First-principles data

r2SCAN+rVV10 predicts that Ni<sub>2</sub>PdTe<sub>3</sub> (No. 11) has an energy above the convex hull of 51 meV atom⁻¹, an E<sub>coh</sub> per atom of 3.85 eV atom⁻¹, an electronic DOS g(E<sub>F</sub>) of 0.64 per eV per atom, a band-structure Sommerfeld coefficient γ<sub>band</sub> of 9.06 mJ/(mol K²), a ρ of 7.89 g/cc and a formation energy with SOC of -0.209 eV atom⁻¹.
r2SCAN+rVV10 predicts that Rb<sub>3</sub>Ag<sub>2</sub>CeBr<sub>9</sub> (No. 12) has an energy above the convex hull of 41 meV atom⁻¹, an E<sub>coh</sub> per atom of 3.28 eV atom⁻¹, an electronic DOS g(E<sub>F</sub>) of 0.65 per eV per atom, a band-structure Sommerfeld coefficient γ<sub>band</sub> of 22.9 mJ/(mol K²) and a ρ of 4.36 g/cc.
r2SCAN predicts that YGa (No. 221) has an energy above the convex hull of 118 meV atom⁻¹, an E<sub>coh</sub> per atom of 4.13 eV atom⁻¹, an electronic DOS g(E<sub>F</sub>) of 0.38 per eV per atom, a band-structure Sommerfeld coefficient γ<sub>band</sub> of 1.80 mJ/(mol K²) and a ρ of 5.81 g/cc.
r2SCAN predicts that Sc<sub>2</sub>Rh<sub>3</sub>Al (No. 65) has an energy above the convex hull of 32 meV atom⁻¹, an E<sub>coh</sub> per atom of 5.76 eV atom⁻¹, an electronic DOS g(E<sub>F</sub>) of 0.16 per eV per atom, a band-structure Sommerfeld coefficient γ<sub>band</sub> of 2.28 mJ/(mol K²) and a ρ of 7.66 g/cc.
r2SCAN predicts that LaAgAu<sub>2</sub>Ga<sub>2</sub> (No. 164) has an energy above the convex hull of 69 meV atom⁻¹, an E<sub>coh</sub> per atom of 3.79 eV atom⁻¹, an electronic DOS g(E<sub>F</sub>) of 0.51 per eV per atom, a band-structure Sommerfeld coefficient γ<sub>band</sub> of 7.20 mJ/(mol K²), a ρ of 10.51 g/cc and a formation energy with SOC of -0.581 eV atom⁻¹.
r2SCAN predicts that Fe<sub>6</sub>Co (No. 139) has an energy above the convex hull of 2 meV atom⁻¹, an E<sub>coh</sub> per atom of 4.75 eV atom⁻¹, an electronic DOS g(E<sub>F</sub>) of 0.59 per eV per atom, a band-structure Sommerfeld coefficient γ<sub>band</sub> of 9.66 mJ/(mol K²) and a ρ of 8.06 g/cc.
r2SCAN gives Ta<sub>5</sub>AuS (No. 216) an energy above the convex hull of 0.0 meV atom⁻¹, an E<sub>coh</sub> per atom of 6.98 eV atom⁻¹, an electronic DOS g(E<sub>F</sub>) of 0.50 per eV per atom, a band-structure Sommerfeld coefficient γ<sub>band</sub> of 8.26 mJ/(mol K²), a ρ of 15.24 g/cc and a formation energy with SOC of -0.410 eV atom⁻¹.
r2SCAN predicts that Tl<sub>2</sub>ZnNp<sub>3</sub>O<sub>12</sub> (No. 12) has an energy above the convex hull of 79 meV atom⁻¹, an E<sub>coh</sub> per atom of 5.22 eV atom⁻¹, an electronic DOS g(E<sub>F</sub>) of 0.57 per eV per atom, a band-structure Sommerfeld coefficient γ<sub>band</sub> of 24.1 mJ/(mol K²), a ρ of 7.34 g/cc and a formation energy with SOC of -2.325 eV atom⁻¹.
r2SCAN gives YIrGa<sub>4</sub> (No. 51) an energy above the convex hull of 97 meV atom⁻¹, an E<sub>coh</sub> per atom of 4.38 eV atom⁻¹, an electronic DOS g(E<sub>F</sub>) of 0.28 per eV per atom, a band-structure Sommerfeld coefficient γ<sub>band</sub> of 4.02 mJ/(mol K²), a ρ of 8.67 g/cc and a formation energy with SOC of -0.610 eV atom⁻¹.
r2SCAN predicts that V<sub>3</sub>Pd<sub>2</sub>Pt<sub>3</sub> (No. 71) has an energy above the convex hull of 57 meV atom⁻¹, an E<sub>coh</sub> per atom of 5.39 eV atom⁻¹, an electronic DOS g(E<sub>F</sub>) of 0.90 per eV per atom, a band-structure Sommerfeld coefficient γ<sub>band</sub> of 17.04 mJ/(mol K²), a ρ of 13.52 g/cc and a formation energy with SOC of -0.479 eV atom⁻¹.
r2SCAN gives WFeP<sub>2</sub> (No. 194) an energy above the convex hull of 25 meV atom⁻¹, an E<sub>coh</sub> per atom of 5.26 eV atom⁻¹, an electronic DOS g(E<sub>F</sub>) of 0.33 per eV per atom, a band-structure Sommerfeld coefficient γ<sub>band</sub> of 3.16 mJ/(mol K²), a ρ of 9.32 g/cc and a formation energy with SOC of -0.395 eV atom⁻¹.
r2SCAN gives Hf<sub>2</sub>BSe (No. 166) an energy above the convex hull of 55 meV atom⁻¹, an E<sub>coh</sub> per atom of 6.49 eV atom⁻¹, an electronic DOS g(E<sub>F</sub>) of 0.29 per eV per atom, a band-structure Sommerfeld coefficient γ<sub>band</sub> of 2.76 mJ/(mol K²), a ρ of 10.91 g/cc and a formation energy with SOC of -1.127 eV atom⁻¹.
r2SCAN gives ordered RuSn<sub>0.5</sub>Ge<sub>0.5</sub> (No. 123) an energy above the convex hull of 92 meV atom⁻¹, an E<sub>coh</sub> per atom of 5.04 eV atom⁻¹, an electronic DOS g(E<sub>F</sub>) of 0.19 per eV per atom, a band-structure Sommerfeld coefficient γ<sub>band</sub> of 0.90 mJ/(mol K²), a ρ of 10.83 g/cc and a formation energy with SOC of -0.103 eV atom⁻¹.
r2SCAN predicts that Ni<sub>3</sub>Te<sub>2</sub> (No. 155) has an energy above the convex hull of 0.0 meV atom⁻¹, an E<sub>coh</sub> per atom of 3.86 eV atom⁻¹, an electronic DOS g(E<sub>F</sub>) of 0.39 per eV per atom, a band-structure Sommerfeld coefficient γ<sub>band</sub> of 4.60 mJ/(mol K²), a ρ of 8.14 g/cc and a formation energy with SOC of -0.152 eV atom⁻¹.
r2SCAN predicts that Ba12IrPd6 (R-3) has an energy above the convex hull of 45 meV atom⁻¹, an E<sub>coh</sub> per atom of 3.36 eV atom⁻¹, an electronic DOS g(E<sub>F</sub>) of 0.71 per eV per atom, a band-structure Sommerfeld coefficient γ<sub>band</sub> of 31.7 mJ/(mol K²), a ρ of 5.40 g/cc and a formation energy with SOC of -0.398 eV atom⁻¹.
r2SCAN predicts that La<sub>2</sub>Al<sub>17</sub> (No. 166) has an energy above the convex hull of 23 meV atom⁻¹, an E<sub>coh</sub> per atom of 3.81 eV atom⁻¹, an electronic DOS g(E<sub>F</sub>) of 0.49 per eV per atom, a band-structure Sommerfeld coefficient γ<sub>band</sub> of 21.8 mJ/(mol K²) and a ρ of 3.50 g/cc.
r2SCAN gives HfBi (No. 198) an energy above the convex hull of 23 meV atom⁻¹, an E<sub>coh</sub> per atom of 4.55 eV atom⁻¹, an electronic DOS g(E<sub>F</sub>) of 0.42 per eV per atom, a band-structure Sommerfeld coefficient γ<sub>band</sub> of 2.00 mJ/(mol K²), a ρ of 13.48 g/cc and a formation energy with SOC of -0.194 eV atom⁻¹.
r2SCAN gives Ca<sub>2</sub>La<sub>2</sub>Rh (No. 123) an energy above the convex hull of 40 meV atom⁻¹, an E<sub>coh</sub> per atom of 3.82 eV atom⁻¹, an electronic DOS g(E<sub>F</sub>) of 0.86 per eV per atom, a band-structure Sommerfeld coefficient γ<sub>band</sub> of 10.10 mJ/(mol K²) and a ρ of 4.16 g/cc.
r2SCAN gives Fe<sub>9</sub>Ge (No. 12) an energy above the convex hull of 0.0 meV atom⁻¹, an E<sub>coh</sub> per atom of 4.64 eV atom⁻¹, an electronic DOS g(E<sub>F</sub>) of 0.42 per eV per atom, a band-structure Sommerfeld coefficient γ<sub>band</sub> of 9.9 mJ/(mol K²) and a ρ of 8.09 g/cc. Measurements on Fe0.9Ge0.1 (α solid solution, Im-3m) find a density of 7.97 g/cm³ (heat treated at 1000 C).
r2SCAN gives Ba<sub>2</sub>MgPt<sub>4</sub>In<sub>3</sub> (No. 115) an energy above the convex hull of 48 meV atom⁻¹, an E<sub>coh</sub> per atom of 4.36 eV atom⁻¹, an electronic DOS g(E<sub>F</sub>) of 0.47 per eV per atom, a band-structure Sommerfeld coefficient γ<sub>band</sub> of 11.2 mJ/(mol K²), a ρ of 9.74 g/cc and a formation energy with SOC of -0.752 eV atom⁻¹.
r2SCAN+rVV10 gives Y<sub>2</sub>GeTe (No. 160) an energy above the convex hull of 81 meV atom⁻¹, an E<sub>coh</sub> per atom of 5.16 eV atom⁻¹, an electronic DOS g(E<sub>F</sub>) of 0.07 per eV per atom, a band-structure Sommerfeld coefficient γ<sub>band</sub> of 0.64 mJ/(mol K²), a ρ of 5.66 g/cc and a formation energy with SOC of -1.345 eV atom⁻¹.
r2SCAN predicts that Co4NiRh2Pt2 (C2/m) has an energy above the convex hull of 47 meV atom⁻¹, an E<sub>coh</sub> per atom of 5.14 eV atom⁻¹, an electronic DOS g(E<sub>F</sub>) of 0.74 per eV per atom, a band-structure Sommerfeld coefficient γ<sub>band</sub> of 15.66 mJ/(mol K²), a ρ of 12.88 g/cc and a formation energy with SOC of -0.042 eV atom⁻¹.
r2SCAN predicts that CeMg<sub>2</sub>P<sub>2</sub> (No. 164) has an energy above the convex hull of 4 meV atom⁻¹, an E<sub>coh</sub> per atom of 3.95 eV atom⁻¹, an electronic DOS g(E<sub>F</sub>) of 0.40 per eV per atom, a band-structure Sommerfeld coefficient γ<sub>band</sub> of 4.75 mJ/(mol K²) and a ρ of 3.80 g/cc.
r2SCAN predicts that YZrAu (P21/m) has an energy above the convex hull of 81 meV atom⁻¹, an E<sub>coh</sub> per atom of 4.97 eV atom⁻¹, an electronic DOS g(E<sub>F</sub>) of 0.83 per eV per atom, a band-structure Sommerfeld coefficient γ<sub>band</sub> of 5.85 mJ/(mol K²), a ρ of 8.71 g/cc and a formation energy with SOC of -0.590 eV atom⁻¹.
r2SCAN predicts that ScNiRhCu (No. 47) has an energy above the convex hull of 56 meV atom⁻¹, an E<sub>coh</sub> per atom of 4.99 eV atom⁻¹, an electronic DOS g(E<sub>F</sub>) of 0.58 per eV per atom, a band-structure Sommerfeld coefficient γ<sub>band</sub> of 5.44 mJ/(mol K²) and a ρ of 8.28 g/cc.
r2SCAN predicts that ordered LaGa<sub>1.5</sub>Al<sub>1.5</sub> (No. 187) has an energy above the convex hull of 43 meV atom⁻¹, an E<sub>coh</sub> per atom of 3.97 eV atom⁻¹, an electronic DOS g(E<sub>F</sub>) of 0.31 per eV per atom, a band-structure Sommerfeld coefficient γ<sub>band</sub> of 2.96 mJ/(mol K²) and a ρ of 5.38 g/cc.
r2SCAN gives Sr<sub>2</sub>RhSi (No. 38) an energy above the convex hull of 83 meV atom⁻¹, an E<sub>coh</sub> per atom of 3.98 eV atom⁻¹, an electronic DOS g(E<sub>F</sub>) of 0.46 per eV per atom, a band-structure Sommerfeld coefficient γ<sub>band</sub> of 4.32 mJ/(mol K²) and a ρ of 4.56 g/cc.
r2SCAN predicts that La<sub>2</sub>AlSi<sub>2</sub> (No. 55) has an energy above the convex hull of 98 meV atom⁻¹, an E<sub>coh</sub> per atom of 4.83 eV atom⁻¹, an electronic DOS g(E<sub>F</sub>) of 0.39 per eV per atom, a band-structure Sommerfeld coefficient γ<sub>band</sub> of 4.60 mJ/(mol K²) and a ρ of 4.96 g/cc.
r2SCAN gives Sc<sub>5</sub>GaTe<sub>4</sub> (No. 87) an energy above the convex hull of 38 meV atom⁻¹, an E<sub>coh</sub> per atom of 4.40 eV atom⁻¹, an electronic DOS g(E<sub>F</sub>) of 0.45 per eV per atom, a band-structure Sommerfeld coefficient γ<sub>band</sub> of 10.6 mJ/(mol K²), a ρ of 5.39 g/cc and a formation energy with SOC of -1.187 eV atom⁻¹.
r2SCAN gives Cu<sub>11</sub>Ga<sub>3</sub> (No. 38) an energy above the convex hull of 0.0 meV atom⁻¹, an E<sub>coh</sub> per atom of 3.76 eV atom⁻¹, an electronic DOS g(E<sub>F</sub>) of 0.30 per eV per atom, a band-structure Sommerfeld coefficient γ<sub>band</sub> of 9.9 mJ/(mol K²) and a ρ of 8.96 g/cc.
r2SCAN predicts that CoPt12Ga3 (P4/mmm) has an energy above the convex hull of 21 meV atom⁻¹, an E<sub>coh</sub> per atom of 5.46 eV atom⁻¹, an electronic DOS g(E<sub>F</sub>) of 0.70 per eV per atom, a band-structure Sommerfeld coefficient γ<sub>band</sub> of 26.6 mJ/(mol K²), a ρ of 18.26 g/cc and a formation energy with SOC of -0.344 eV atom⁻¹.
r2SCAN gives Ba<sub>2</sub>MgAu<sub>3</sub> (No. 69) an energy above the convex hull of 75 meV atom⁻¹, an E<sub>coh</sub> per atom of 3.35 eV atom⁻¹, an electronic DOS g(E<sub>F</sub>) of 0.70 per eV per atom, a band-structure Sommerfeld coefficient γ<sub>band</sub> of 9.90 mJ/(mol K²), a ρ of 8.34 g/cc and a formation energy with SOC of -0.670 eV atom⁻¹.